Simulation summary

monoclinic Ca2CdI6 (C2/m, no. 12) by rVV10 -> volume of the conventional unit cell (18 atoms) 700.2 Å³
triclinic Li5VSi2O9 (P1, no. 1) by DFT-r2SCAN -> unit cell volume 182.9 Å³, number of formula units Z 1
monoclinic Sc6Zn2CS (C2/m, no. 12) by DFT-HSE06 -> unit cell volume 384.2 Å³, number of formula units Z 2
monoclinic Zn7HfTaO4N5 (Cc, no. 9) by DFT-r2SCAN -> volume of the conventional unit cell 902.2 Å³, number of atoms in the cell 72
orthorhombic AgBiF4 (Pmn2_1, no. 31) by DFT-PBEsol -> unit cell volume 170.0 Å³, number of atoms in the cell 12, volume per atom 14.17 Å³
trigonal SrAl2C2 (P-3m1, no. 164) by LAK -> unit cell volume (Z = 1) 71.20 Å³
monoclinic LiBaAlF6 (P2_1/c, no. 14) by DFT-r2SCAN -> unit cell volume (Z = 4) 460.1 Å³
tetragonal CuHg2GaS4 (I-4, no. 82) by DFT-r2SCAN -> cell volume V (Z = 2) 351.7 Å³, volume per atom 21.98 Å³
LiMgPtCu (F-43m) by DFT-r2SCAN -> cell volume V 224.0 Å³, number of atoms in the cell 16, volume per atom 14.00 Å³
monoclinic Cd2UO5 (C2/c, no. 15) by DFT-r2SCAN -> volume of the conventional unit cell (32 atoms) 468.5 Å³
triclinic MgCo4P12O36 (P1, no. 1) by r2SCAN+U -> conventional cell volume 613.2 Å³, number of formula units Z 1
rhombohedral CaCu4As2 (R-3m, no. 166) by PET-OMat-S (machine-learned potential) -> volume of the conventional unit cell (hexagonal axes, 21 atoms) 340.1 Å³, volume per atom 16.20 Å³